- O6Si2Sn (C222): r2SCAN+rVV10 volume of the unit cell 287.7 Å³, number of formula units Z 2